[WC] MnAs (P6₃/mmc): total spin moment = 2.47 μB per formula unit
[r2SCAN+U+rVV10] Mn₃WO₆ (R3̄) (remark: the magnetic order is undecided): total spin moment = 0.00 μB per formula unit
[rev-vdW-DF2] 1T-VSe₂: total spin moment = 0.56 μB per formula unit
[r²SCAN] Au₂Al₂Sn (P6₃/mmc): total spin moment = 0.00 μB per formula unit
[r2SCAN+rVV10] Sb₄O₄BrF₃ (Pm): total spin moment = 0.00 μB per formula unit
[HSEsol] Cs₃RbAu₄ (P3̄m1): total spin moment = 0.00 μB per formula unit
[optB86b-vdW] Ag₂FeSnS₄ (Fmm2): total spin moment = 0.00 μB per formula unit
[PBEsol+SOC] CoPd₂ (Immm): total spin moment = 2.63 μB per formula unit
[r²SCAN] CdPbAs₄P₁₀ (Pnma): total spin moment = 0.00 μB per formula unit
[PBE] MgTiNi₂Sb₂ (R3m): total spin moment = 0.00 μB per formula unit
[r2SCAN+rVV10] Mg₂(BH₄)F₃ (R3̄): total spin moment = 0.00 μB per formula unit
[r2SCAN+rVV10] KZr₃AsS₄ (P2/m): total spin moment = 0.00 μB per formula unit
[r²SCAN] Pb₁₁Ta₅O₂₆ (C2/m): total spin moment = 0.99 μB per formula unit
[r2SCAN+U] NbMoO₄ (Cmmm): total spin moment = 0.00 μB per formula unit
[r²SCAN] VRhH (P4/mmm): total spin moment = 0.00 μB per formula unit
[HSE06] Mn2GeBr6 (P-31c) (remark: another spin order may be lower): total spin moment = 10.00 μB per formula unit
[r2SCAN+U+rVV10] CsFe2Cl6 (C2): total spin moment = 0.00 μB per formula unit
[r²SCAN] MnNiCuIn (F-43m): total spin moment = 4.25 μB per formula unit
[r2SCAN+rVV10] TaNClF (C2/m): total spin moment = 0.00 μB per formula unit
[r2SCAN+rVV10] C₃₂H₁₈F₂₀O₆U (P1̄): total spin moment = 0.00 μB per formula unit
[PBEsol+SOC] EuI2 (Pnma): total spin moment = 6.96 μB per formula unit
[r²SCAN] Ni₂InGe (Pmmn): total spin moment = 0.00 μB per formula unit
[r²SCAN] Ba₂Mg(PO₄)₂ (P2₁/c): total spin moment = 0.00 μB per formula unit
[r²SCAN] Sc₃Co₄Al (Pmmm): total spin moment = 0.00 μB per formula unit
[LDA] MnS₂ (Fd3̄m): total spin moment = 2.87 μB per formula unit
[r2SCANh] CaFe2O4-type SrSm₂O₄ (remark: 4f moments left out): total spin moment = 0.00 μB per formula unit
[r2SCAN+U] YMnTeO₆ (C2/c): total spin moment = 0.00 μB per formula unit
[r2SCAN+rVV10] AgErTe2 (P3m1) (remark: 4f moments left out): total spin moment = 0.00 μB per formula unit
[PBEsol] KMnF₄ (P1̄): total spin moment = 0.00 μB per formula unit
[OFR2] MnAuHg (I4mm): total spin moment = 4.36 μB per formula unit
[r²SCAN] Tb₄HfAl₁₅ (R3̄m) (remark: 4f moments left out): total spin moment = 0.00 μB per formula unit
[r2SCAN+rVV10] Ac₃BiSe₃ (C2): total spin moment = 0.00 μB per formula unit